Simulation summary

optPBE-vdW gives KBaMo₆Se₆ (P6̄, #174) a calculated bandgap energy of 0.0 eV.
HSE06 gives V₂In (I4/mmm, #139) a single-crystal elastic constant C13 of 92.33 GPa, a single-crystal elastic constant C33 of 218.0 GPa, a single-crystal elastic constant C44 of 115.1 GPa, a Hill-averaged Poisson ratio of 0.234, a v_L (polycrystal) of 6.045 km/s and a polycrystalline transverse sound velocity of 3.564 km/s.
r²SCAN predicts that orthorhombic cadmium stannate has a modulus of rigidity (G) of 53 GPa and a Young modulus of 142 GPa.
r²SCAN predicts that a neutral O interstitial in Be₂SeTe (P4̄m2, #115) (32-atom cell, chemical potentials of the pure elements) has a defect formation energy of -0.9 eV.
r²SCAN predicts that Ra₂Nb₂O₇ (Cmc2₁, #36) has a number of electrons in occupied 4d states per Nb atom of 2.6, a band center ε_4d − E_VBM of occupied Nb states of -3.43 eV, a number of electrons in occupied 2p states per O atom of 5.0 and a band center ε_2p − E_VBM of occupied O states of -2.15 eV.
r²SCAN shifted to the HSE06 gap predicts that Ag₅Au₃S₄ (P1, #1) has a calculated offset of the absorption onset above the band gap of 0.45 eV, a direct optical absorption onset E_onset at 10 μm⁻¹ of 2.20 eV, an α at 589 nm (direct transitions only) of 7.3 per μm and an ideal solar cell efficiency for a 0.5 μm thick absorber with direct absorption only of 19.3 %.
GGA-PBEsol predicts that Hf₂TiVN₄ (R3̄m, #166) (remark: without LO-TO splitting) has a maximum zone-center phonon frequency (no LO-TO splitting) of 578 1/cm.
r²SCAN with HSE06 band edges predicts that ZnSe(001) with a PdGe overlayer (remark: this method failed a lab check: a barrier's change between two contacts on one III–V crystal; this method failed a lab check: a barrier's change between two nitrides or other such compounds on Si or Ge) has an electron barrier height of 1.26 eV and a hole barrier height of 1.03 eV.